| compound | space group | case | functional | remark | result |
|---|---|---|---|---|---|
| C₆H₆ONBr | P2₁, no. 4 | - | r²SCAN+rVV10 | - | hole effective mass at 3° from the normal to the ab plane 1.1 m₀; hole mass along the b-axis 12 m₀; hole eff. mass (3° from a) 22 m₀ |
| Hf₂ZnC (hafnium zinc carbide) | Cmcm, no. 63 | - | SOGGA | doubtful: it includes the strain energy of another functional's geometry | E_form -0.66 eV atom⁻¹ |
| SrGeOS | Pbcm, no. 57 | - | HSE06 | - | calculated direct gap Eg^dir 3.23 eV; calculated band gap including spin-orbit coupling 3.05 eV |
| SrZnO₂ (strontium zinc oxide) | Pna2₁, no. 33 | - | r2SCAN | - | bulk modulus B0 91 GPa |
| Na₃MnBr₆ (sodium manganese bromide) | C2/c, no. 15 | - | HSE06 | - | calculated Eg 0.83 eV |
| intermetallic W₂RuNi | P4/mmm, no. 123 | - | r2SCAN | - | minimum optical phonon frequency ω_min at the Γ point (imaginary modes negative) 112.7 1/cm |
| LaHfSbO6 | P312 | at 600 K | r2SCAN | - | κ_lat (a axis) 3.4 W m-1 K-1; lattice thermal conductivity along [010] 3.4 W m-1 K-1; lattice part of the thermal conductivity along c 2.4 W m-1 K-1 |
| Li2IrSi3 | P63/mmc | - | r2SCAN | - | perceptual lightness L* 74; colour parameter a* -3; yellowness (b*) 0.00; CIELAB chroma C* 3 |
| Mo₂O₅ (molybdenum(V) oxide) | Pmmn, no. 59 | - | r²SCAN+U+rVV10 | - | phonon free energy at 50 K 74 meV per atom; phonon free energy at 100 K 73 meV per atom; phonon free energy at 200 K 65 meV per atom; phonon free energy at 298 K 49 meV per atom; phonon free energy at 600 K -32 meV per atom; phonon free energy at 1000 K -194 meV per atom |
| C₂₄H₂₂FeN₄O₂ | P1̄, no. 2 | - | r²SCAN+rVV10 | - | mean net atomic charge of N from Bader analysis -1.31 e; mean net atomic charge of H from Bader analysis 0.12 e; mean net atomic charge of Fe from Bader analysis 0.84 e; mean net atomic charge of C from Bader analysis 0.18 e; mean net atomic charge of O from Bader analysis -1.24 e |
| Co2Sn3Te3 | R-3 | - | r2SCAN | - | mean net atomic charge of Co from Bader analysis -0.20 e; mean net atomic charge of Sn from Bader analysis 0.52 e; mean net atomic charge of Te from Bader analysis -0.38 e |
| KBa₂Bi₂O₇ (potassium barium bismuth oxide) | I4mm, no. 107 | - | r²SCAN+rVV10 | - | modulus of rigidity (G) 51 GPa; E-modulus 131 GPa |
| Ga₆Se₅S | P3m1, no. 156 | at 3 GPa | MACE-MPA-0+D3(BJ) (machine-learned potential) | - | volume per atom 22.4 Å³ per atom |
| GeS (germanium monosulfide) | P2₁/m, no. 11 | carriers: electrons | HSE06 | - | effective mass m* of electrons along the axis of smallest mass from the HSE06 hybrid functional 0.11 m₀; HSE06 electron effective mass along the heaviest direction 1.85 m₀; assured m*_DOS,e (HSE06) 0.30 m₀; n-type Fermi surface complexity factor Nv*K* from HSE06 2.1; assured Nv*K* for electrons (HSE06) 2.1; min[E_CB2(k) − E_CB1(k)] for k near the CBM (HSE06) 1.21 eV |
| Ca₃Zn₂P₄ (calcium zinc phosphide) | C2/m, no. 12 | - | GAM | - | E_form -0.47 eV atom⁻¹ |
| Li2ReCl6 | R-3 | - | r²SCAN+rVV10 | - | volume per atom 21.2 Å³ per atom |
| Zr3Ni4Si2 | P-62m | - | r2SCAN | - | absorption cross section per unit volume of a small sphere in water from 400 to 700 nm 13 μm²/μm³; absorption cross section per unit volume of a small sphere in water from 700 to 1350 nm 4.3 μm²/μm³ |
| amorphous Si58H17N15O10 at 2.235 g/cm³ | - | - | r²SCAN+rVV10 | a learned potential made the glass | harmonic phonon specific heat at 100 K 0.277 J g⁻¹ K⁻¹; harmonic phonon specific heat at 150 K 0.445 J g⁻¹ K⁻¹; harmonic phonon specific heat at 200 K 0.584 J g⁻¹ K⁻¹; harmonic phonon specific heat at 250 K 0.694 J g⁻¹ K⁻¹; harmonic phonon specific heat at 300 K 0.781 J g⁻¹ K⁻¹; harmonic phonon specific heat at 400 K 0.904 J g⁻¹ K⁻¹ |
| intermetallic LaAu₂Zn₂ | I4/mmm, no. 139 | - | vdW-DF-cx | - | minimum optical phonon frequency ω_min at the Γ point (imaginary modes negative) 54.18 1/cm |
| interface between Mg₃Ca and a-HfO₂ | - | - | r2SCAN | a learned potential made the glass | workfunction of the detached gate metal 2.918 eV |
| LaScCu₂As₄ (lanthanum scandium copper arsenide) | P4mm, no. 99 | - | r2SCAN | - | unscreened Drude plasma energy 4.91 eV; lowest of the three principal unscreened plasma energies 1.14 eV; energy of the lowest plasmon mode 15.96 eV; solar absorptance of an opaque sample 45 %; T_lum (film thickness 10 nm) 28 %; hyperbolic window width 0.82 eV |
| LaFeSi (lanthanum iron silicide) | P4/nmm, no. 129 | - | r2SCAN | - | plasma frequency ωp 2.08 eV; rms Fermi velocity ⟨v_F²⟩^(1/2) 2.12 ×10⁵ m/s; λ × ρ0 27.0 ×10⁻¹⁶ Ω m²; smallest principal plasma frequency 1.87 eV; largest principal plasma frequency 2.45 eV; resistivity–mean free path product along the best axis 19.8 ×10⁻¹⁶ Ω m² |
| Tl4ZnBr6 | P4/mnc | - | r²SCAN+rVV10 | - | energy above the ground-state hull 25 meV per atom; cohesive energy 2.78 eV atom⁻¹; D_calc 6.79 g cm⁻³; ΔHf (incl. SOC) -0.899 eV atom⁻¹ |
| ordered ZnTe₀.₅Se₀.₅ | R3m, no. 160 | - | r2SCAN | - | modulus of rigidity (G) 27 GPa; E-modulus 70 GPa |
| Sr₂NiAgN (strontium nickel silver nitride) | P4/mmm, no. 123 | - | r2SCAN | - | mean Sr Bader volume 19.0 Å3; mean Ni Bader volume 19.7 Å3; mean Ag Bader volume 33.0 Å3; mean N Bader volume 14.7 Å3 |
| wurtzite zinc(II) oxide | P6₃mc, no. 186 | hydrogen-hydrogen pair (Hᵢ–Hᵢ) | HSE06 | - | binding energy Eb (EF at the VBM, > 0 is attractive) -0.29 eV; binding energy Eb (EF at midgap, > 0 is attractive) -0.29 eV; binding energy Eb (EF at the CBM, > 0 is attractive) 0.05 eV; binding energy Eb (neutral defects, > 0 is attractive) 0.05 eV |
| InRu₂O₆ (indium ruthenium oxide) | P3̄m1, no. 164 | - | r2SCAN | - | E_form -1.23 eV atom⁻¹ |
| Y2PtAg | P21/m | - | r2SCAN | - | E_form -0.85 eV atom⁻¹ |
| K2P3 | Fddd | - | HSE06 | - | ε_inf 4.57; index of refraction 2.14; birefringence magnitude 0.375; reflectivity below the band gap 0.131; high-frequency polarizability α∞ 18.2 Å³ per formula unit |
| Cs2RbFe(CN)6 | P21/c | - | r2SCAN | - | principal component of the electric field gradient at the cesium site -3.48 ×10²¹ V/m²; ηQ(Cs) 0.86; Cs quadrupolar coupling magnitude 0.288 MHz; highest ν_NQR(Cs) 0.057 MHz; principal component of the electric field gradient at the rubidium site -1.73 ×10²¹ V/m²; ηQ(Rb) 0.89 |
| fergusonite yttrium niobate | C2/c, no. 15 | niobium on the yttrium site (NbY) | r²SCAN with HSE06 band edges | further charges may be stable | number of unpaired electrons in the +2 charge state 0.00; number of unpaired electrons in the +1 charge state 1; number of unpaired electrons in the 0 charge state 2 |
| V₃O₄ (vanadium oxide) | I4₁/amd, no. 141 | - | r²SCAN+U | - | largest altermagnetic splitting between spin-up and spin-down bands 0.15 eV; average AM spin splitting 0.034 eV; energy by which the lowest altermagnetic ordering is favored over its best non-AM competitor 0.8 meV per magnetic atom |